Simulation summary

BaTiV2O8 in C2/m, electrons | r2SCAN+SOC | Seebeck coefficient S at room temperature and doping concentration 1e+18 cm⁻³: -552 μV K⁻¹ | Seebeck coefficient S at room temperature and doping concentration 1e+19 cm⁻³: -356 μV K⁻¹ | Seebeck coefficient S at room temperature and doping concentration 1e+20 cm⁻³: -172 μV K⁻¹ | Seebeck coefficient S at room temperature and doping concentration 1e+21 cm⁻³: -34 μV K⁻¹
Ti₃Sn in P4/mmm, #123 | LDA (VWN) | DOS near E_F (about ±0.2 eV): 1.509 states/eV per atom | average v_F: 1.954 10⁵ m/s
Gd₆ZnSi₂S₁₄ in P3, #143 | hybrid DFT (HSE06) | computed direct gap E_g^dir: 3.01 eV
AgBS₂ in C2/c, #15, (010) surface plane, outermost layer 2 S, subsurface Ag | r2SCAN+rVV10 | surface energy per unit area: 0.2 J/m²
Ca₃AgAl₃Sn₂ in P6̄2m, #189 | DFT (r2SCAN) | shear modulus G: 41.6 GPa | elastic modulus: 100 GPa | Poisson ratio: 0.20 | crystallographic density D_x: 4.31 g/cc | bulk modulus under hydrostatic loading: 56.1 GPa | elastic anisotropy (universal index): 0.21
SrSi₇P₁₀ in P1, #1 | DFT (r2SCAN) | ratio of bulk modulus to shear modulus: 1.61 | v_l: 6.30 km/s | shear wave velocity: 3.67 km/s | v_m: 4.07 km/s | T_Debye: 444 K | minimal lattice thermal conductivity (k_min): 1.0 W/mK
vanadium aluminum carbide (0001)/hafnium oxide (011) (Pbca) interface | r2SCAN+rVV10 (remark: this method failed a lab check: work of separation) | work of separation: 2.27 J/m²
ordered CuGaTe₁.₅Se₀.₅ in C2, #5 | r2SCAN+rVV10 shifted to the HSE06 gap | computed absorption edge offset above E_g: 0.08 eV | direct-transition absorption onset at α = 10 × 10⁴ cm⁻¹: 2.23 eV | 589 nm absorption coefficient due to k-conserving transitions: 7.2 per μm | theoretical maximum power conversion efficiency of a 0.5 μm thick solar cell from direct absorption: 30.7 %
tungsten disilicide (001)/barium hexafluorotitanate (101̄0) | r2SCAN+rVV10 with HSE06 band edges (remark: this method failed a lab check: a barrier's change between two metals on one substrate) | barrier height Φ_Bn: 0.56 eV | barrier height Φ_Bp: 6.08 eV
LiSrNpO5 in C2/c | r2SCAN shifted to the HSE06 gap+SOC | RI at 589 nm (vibration direction 42° from a): 2.04 | index of refraction for b-polarized light (589 nm): 2.04 | RI at 589 nm (16° from the c axis): 2.07
tephroite (manganese orthosilicate) | r2SCAN+U | √⟨u²⟩ per Cartesian component for Mn at 0 K: 0.045 Å | √⟨u²⟩ per Cartesian component for Si at 0 K: 0.041 Å | √⟨u²⟩ per Cartesian component for O at 0 K: 0.056 Å
Zr₂S₃ in C2/m, #12 | DFT (PBEsol) | shear modulus G: 51 GPa | elastic modulus: 127 GPa